DFT results

* Cu1 O4 Sr2 [#139]: DFT (PBE) cell volume V (Z = 2) 189.0 Å³
* BSe [Cmc21]: r²SCAN+D4 cell volume V 801.1 Å³, number of atoms in the cell 48
* Hf1 S6 Ti2 [#162]: rev-vdW-DF2 cell volume V (Z = 1) 179.6 Å³, volume per atom 19.96 Å³
* As1 Hf1 Pd1 [#189]: AM05 cell volume V (9 atoms) 150.1 Å³, volume per atom 16.68 Å³
* Bi1 F4 Rb1 [#123]: r2SCAN meta-GGA cell volume V 104.9 Å³, number of atoms in the cell 6
* antifluorite Mg$_2$Sn [#225]: DFT-LDA cell volume V (12 atoms) 299.7 Å³
* Mn5 P2 Si1 [#71]: r2SCAN meta-GGA cell volume V 217.4 Å³, number of atoms in the cell 16
* ordered Ta$_{0.25}$Nb$_{0.75}$C [#65]: MACE-MPA-0 (machine-learned potential) cell volume V 181.9 Å³, number of atoms in the cell 16
* Zr2TiMo9 [Immm]: SevenNet-l3i5 (machine-learned potential) cell volume V 399.8 Å³, number of formula units Z 2
* Cs3 Hf8 N24 Rb1 Sc12 [#164]: r2SCAN meta-GGA cell volume V 632.6 Å³, number of formula units Z 1
* C3 Nb1 Ta1 W1 [#44]: DFT (PBE) cell volume V (Z = 2) 131.8 Å³, volume per atom 10.98 Å³
* S1 Sb1 Sc1 [#129]: rSCAN cell volume V 136.2 Å³, number of formula units Z 2
* Ru2 Ta1 Y1 [#225]: r2SCAN meta-GGA cell volume V (16 atoms) 276.0 Å³
* Cr1 Cu2 N1 Sc1 [#123]: GAM (remark: doubtful) cell volume V (Z = 1) 71.12 Å³
* Ag1 Al1 S4 Sn1 [#82]: PET-OMat-S (machine-learned potential) cell volume V 347.1 Å³, number of formula units Z 2
* Al1 N2 W1 [#156]: PET-OMat-S (machine-learned potential) cell volume V 44.92 Å³, number of atoms in the cell 4, volume per atom 11.23 Å³
* As1 Na2 Tl1 [#11]: HSE06 hybrid DFT cell volume V (Z = 2) 212.2 Å³
* rock-salt SnS [Fm-3m]: r2SCAN meta-GGA cell volume V (Z = 4) 194.3 Å³, volume per atom 24.29 Å³
* Lu2O3 [P42/nmc]: r²SCAN+rVV10 cell volume V 141.6 Å³, number of formula units Z 2
* Ge1 Li2 Te3 [#1]: r2SCAN meta-GGA cell volume V (Z = 2) 353.5 Å³
* Nb3CN2 [I4/mmm]: DFT (PBEsol) cell volume V (12 atoms) 128.3 Å³
* Cu1 Rh2 Sn4 [#166]: r2SCAN meta-GGA cell volume V (hexagonal axes) 420.0 Å³, number of formula units Z 3
* ordered Zn$_{0.75}$Hg$_{0.25}$Se [#38]: PET-MAD-S 1.6 (machine-learned potential) cell volume V (16 atoms) 410.4 Å³
* S6 Sc3 Y1 [#11]: r2SCAN meta-GGA cell volume V 407.0 Å³, number of atoms in the cell 20
* ScYO3 [R3c]: MACE-MPA-0+D3(BJ) (machine-learned potential) cell volume V (hexagonal axes, Z = 6) 388.0 Å³
* Cu2 S3 Se1 Sn1 Zn1 [#1]: PET-MAD-S 1.6 (machine-learned potential) cell volume V 165.1 Å³, number of atoms in the cell 8
* Y2Sc2InN5 [I4mm]: DFT (PBE) cell volume V (20 atoms) 266.3 Å³, volume per atom 13.32 Å³
* MgCdPd3Si [R3m]: DFT (PBEsol) cell volume V (hexagonal axes) 285.9 Å³, number of atoms in the cell 18
* Ag5 Br5 F2 [#12]: r2SCAN meta-GGA cell volume V 549.6 Å³, number of atoms in the cell 24, volume per atom 22.90 Å³
* rock-salt SnTe [Fm-3m]: AM05 cell volume V 255.2 Å³, number of atoms in the cell 8
* Al2 Ba3 P4 [#15]: r²SCAN+rVV10 cell volume V 993.2 Å³, number of atoms in the cell 36
* MgBeS4 [P21/c]: DFT (PBE) cell volume V 199.1 Å³, number of atoms in the cell 12